First-principles data

Within r2SCAN, Mg$_2$PdGa$_3$ (P6$_3$/mmc) is found to have an elastic shear modulus of 37.1 GPa, a Young's modulus (Y) of 97.8 GPa, a transverse contraction ratio of 0.32, a D$_{calc}$ of 6.00 g/cm³, a bulk modulus of elasticity of 88.4 GPa and a universal elastic anisotropy index of 0.26.
Within r2SCAN, Sc$_2$NiPtC (P4/mmm) is found to have a product of resistivity and electron mean free path along the least favourable axis of 19.4 ×10⁻¹⁶ Ω m².
a film of V$_3$B$_4$(001) on ZnSnAs$_2$(100) was studied in r²SCAN+rVV10, where its minimum atom–atom distance between film and substrate equals 2.28 Å and its interface dipole potential equals 0.244 eV.
Within r2SCAN, the (110) surface of ordered inverse spinel MgGa$_2$O$_4$ (P4$_1$22) (terminated by half a layer of Ga over MgGaO$_4$ and Ga) is found to have an E$_{surf}$ of 1.57 J m⁻².
Within r2SCAN, Sr$_3$Mo$_2$N$_6$ (Imm2) is found to have an elastic shear modulus of 29.7 GPa, a Young's modulus (Y) of 77.1 GPa, a transverse contraction ratio of 0.30, a D$_{calc}$ of 5.09 g/cm³, a bulk modulus of elasticity of 34.2 GPa and a universal elastic anisotropy index of 13.
Within r2SCAN, PtAgAu$_2$ (Cmmm) is found to have an interband contribution to ε$_2$ at 0.5 eV of 36, an interband contribution to ε$_2$ at 0.75 eV of 36, an interband contribution to ε$_2$ at 1 eV of 22, an interband contribution to ε$_2$ at 1.25 eV of 24, an interband contribution to ε$_2$ at 1.5 eV of 21 and an interband contribution to ε$_2$ at 2 eV of 15.
Within PBE0, a N-on-B antisite defect paired with a B vacancy in h-BN (P6$_3$/mmc) (remark: the host may rearrange around N_B–v_B(-3); N_B–v_B(-3) may not be converged; v_B(-3) may not be converged; v_B can rearrange into a lower defect) is found to have a complex binding energy (N$_\text{B}^{×}$ + V$_\text{B}$′′′ -> (N$_\text{B}$-V$_\text{B}$)′′′, positive = bound) of 1.13 eV.
Within r2SCAN, Ir$_2$CuSn$_4$ (R$\bar{3}$m) is found to have a ⟨V$_{Bader}$⟩(Ir) of 23.3 Å3, a ⟨V$_{Bader}$⟩(Cu) of 14.7 Å3 and a ⟨V$_{Bader}$⟩(Sn) of 20.2 Å3.
Within PET-OMat-S (machine-learned potential), Sc$_2$NbZn (P4/mmm) ((100) plane strained biaxially by -1.2%) is found to have a lowest q = 0 optical phonon frequency ν$_{opt}$ (minus sign if imaginary) of 120.0 1/cm.
Within r²SCAN+U, tavorite-type LiFe(SO$_4$)F is found to have a largest sphere-integrated spin magnetisation of 3.46 μ_B.
The (110) surface of MnFe4B2P (I4/mcm) (ending in half a plane of Fe over Mn2P2) was studied in r2SCAN, where its E$_{vac}$ − E$_F$ equals 4.24 eV.
Within r2SCAN, Cd$_2$TeO$_5$ (C2/c) is found to have a ⟨V$_{Bader}$⟩(Cd) of 14.8 Å3, a ⟨V$_{Bader}$⟩(Te) of 8.6 Å3 and a ⟨V$_{Bader}$⟩(O) of 13.0 Å3.
C$_{16}$H$_{32}$CoN$_2$O$_{16}$P$_4$ (P$\bar{1}$) was studied in r²SCAN+rVV10, where its theoretical VBM–CBM gap equals 1.97 eV.
Within r²SCAN+U, MgMn$_5$Ti(PO$_4$)$_6$ (P1) is found to have a ratio of bulk to shear moduli (K/G) of 2.53, a compressional wave velocity of 6.75 km/s, a shear-wave speed c$_s$ of 3.44 km/s, an average sound velocity of 3.85 km/s, a Θ$_D$ of 496 K and a theoretical minimum κ$_L$ of 1.4 W/mK.
Within r2SCAN, LiIrF$_6$ (R$\bar{3}$) is found to have a D$_{calc}$ of 5.29 g/cm³, a decomposition energy (negative if stable) of -29 meV per atom and a cohesive energy of the solid of 3.84 eV per atom.
Within r²SCAN+U, K$_2$NaPuF$_6$ (P2$_1$/c) is found to have an enthalpy of formation of -3.43 eV per atom.
a film of Re(10$\bar{1}$0) on AlSb(110) was studied in r²SCAN+rVV10 (remark: this method failed a lab check: work of separation), where its work of separation equals 2.31 J m⁻².
Within HSE06, LiNiN (Pmc2$_1$) is found to have a theoretical min. direct gap of 2.46 eV.
Ba2Fe2Ti4O13 (C2/m) was studied in r²SCAN+U, where its electric field gradient (EFG) V$_{zz}$ at barium nuclei equals 12.2 ×10²¹ V/m², its asymmetry parameter η of the Ba EFG tensor equals 0.60, its modulus of the barium nuclear quadrupole coupling e²Qq/h equals 69.5 MHz, its highest Ba NQR frequency equals 36.8 MHz, its electric field gradient (EFG) V$_{zz}$ at iron nuclei equals 2.78 ×10²¹ V/m² and its asymmetry parameter η of the Fe EFG tensor equals 0.01.
Ca$_3$AlSb$_3$ (Pnma) was studied in r2SCAN, where its maximum M$_2$ (longitudinal acoustic mode) equals 32.63 10⁻¹⁵ s³/kg, its largest Brillouin scattering figure of merit n⁷p²/ρv equals 1238.9 10⁻⁹ m² s/kg, its pressure dependence of the mean index of refraction d⟨n⟩/dP equals 16.22 10⁻³ per GPa and its maximum stress-optic constant C equals 29.48 per TPa.
Within r2SCAN, Rb$_2$PdF$_6$ (Fm$\bar{3}$m) (remark: without LO-TO splitting) is found to have a top zone-centre optical mode of 596 1/cm.
CaMn$_2$O$_4$ marokite was studied in r²SCAN+U shifted to the HSE06 gap, where its direct-transition absorption onset at α = 1 × 10⁴ cm⁻¹ equals 3.69 eV, its theoretical absorption threshold measured from the band-gap energy equals 0.04 eV, its direct-transition absorption onset at α = 10 × 10⁴ cm⁻¹ equals 3.93 eV, its optical absorption coefficient for vertical transitions at a wavelength of 589 nm equals 0.00 per μm and its ideal PCE at 0.5 μm absorber thickness (direct transitions only) equals 0.6 %.
A neutral Ir-on-Ni antisite defect in Y$_2$IrNi (P4/mmm) (32-site supercell, all Δμ = 0 relative to the elemental phases) was studied in vdW-DF-cx (remark: doubtful: it includes the strain energy of another functional's geometry), where its formation energy E$_f$ equals -0.94 eV.
Within r²SCAN+rVV10 with HSE06 band edges, the PdSe$_2$/HfS$_2$ vdW heterojunction (remark: this method failed a lab check: barrier for holes) is found to have a valence band discontinuity ΔE$_v$ (positive if higher in HfS$_2$) of -0.839 eV.
Within DD-RSH-CAM, N vacancy in Zn2VN3 (Cmc21) (site 8b at 0.15 0.18 0.39) is found to have a charge-state transition level (2+/1+) referenced to the VBM of 1.17 eV, a charge-state transition level (2+/1+) under the CBM of 1.59 eV, a charge-state transition level (1+/0) referenced to the VBM of 1.31 eV and a charge-state transition level (1+/0) under the CBM of 1.45 eV.
Within r²SCAN+rVV10 shifted to the HSE06 gap, HgTeI (C2/m) is found to have a refractive index along the b axis at 589 nm of 3.25, an index of refraction at 38° to the a-axis for a wavelength of 589 nm of 3.11 and a refractive index at 45° from [001] at a wavelength of 589 nm of 3.93.
YCuGa$_2$Al (I$\bar{4}$m2) was studied in r2SCAN, where its yttrium 4d occupation number per atom equals 2.1, its occupied Y 4d band centre relative to E$_F$ equals -2.46 eV, its copper 3d occupation number per atom equals 9.7, its occupied Cu 3d band centre relative to E$_F$ equals -3.49 eV, its gallium 4s occupation number per atom equals 1.0 and its occupied Ga 4s band centre relative to E$_F$ equals -7.45 eV.
Cs$_2$AgP (Cmcm) was studied in r²SCAN+rVV10, where its ΔE$_{hull}$ equals 0.0 meV per atom, its cohesive energy of the solid equals 2.51 eV per atom and its D$_{calc}$ equals 4.97 g/cm³.
Zr$_5$CSb$_3$ (P6$_3$/mcm) was studied in r2SCAN, where its enthalpy of formation equals -0.88 eV per atom.
Within r2SCAN, Rb$_2$Li$_3$GaO$_4$ (Ibam) is found to have a ΔE$_{hull}$ of 0.0 meV per atom, a cohesive energy of the solid of 3.98 eV per atom and a D$_{calc}$ of 4.00 g/cm³.
Within AM05, TiPtPd$_2$ (Cmcm) (using the TiPtNi$_2$ cell parameters) is found to have a N(E) within ~0.2 eV of E$_F$ of 0.334 states/eV per atom.
Co$_2$Zn (I4/mmm) was studied in r²SCAN+SOC, where its spin part of the magnetisation equals 1.09 T.